DFT results

TPSS predicts that the (010) surface of SrCO3 (P21/m) (5.1 Å film) (remark: doubtful: it includes the strain energy of another functional's geometry) has a surface energy of 0.58 J/m².